Calculated properties

| Crystal | Space group | Theory | Result |
|---|---|---|---|
| CdZnSSe | Pmm2 | PBE | cell volume V (4 atoms) 98.34 Å³; volume per atom 24.59 Å³ |
| rock-salt titanium carbide | - | WC | cell volume V (Z = 4) 79.87 Å³; volume per atom 9.984 Å³ |
| Y₂Lu₂O | P4/mmm | AM05 | cell volume V 112.1 Å³; number of formula units Z 1 |
| NiO(OH) | Pmn21 | r²SCAN | cell volume V (Z = 2) 58.00 Å³ |
| sphene (calcium titanium silicate) | C2/c | HSE06+D3 | cell volume V (32 atoms) 358.4 Å³; volume per atom 11.20 Å³ |
| BaAu₂GaGe | I-4m2 | r²SCAN | cell volume V (Z = 2) 232.2 Å³ |
| beta-UCdO₄ | - | r²SCAN | cell volume V (Z = 2) 171.0 Å³ |
| MgRuO₄ | I4₁md | r²SCAN | cell volume V 256.1 Å³; number of atoms in the cell 24; volume per atom 10.67 Å³ |
| CsLuRuH₆ | F-43m | PET-OMAD-S (machine-learned potential) | cell volume V 428.0 Å³; number of atoms in the cell 36 |
| cubic NaTaO3 | Pm-3m | r2SCAN+rVV10 | cell volume V 61.05 Å³; number of atoms in the cell 5 |
| CsMnOsO₆ | P312 | PBEsol | cell volume V (Z = 1) 145.8 Å³ |
| CaSnN2 | P63/mmc | r²SCAN | cell volume V 209.1 Å³; number of atoms in the cell 16 |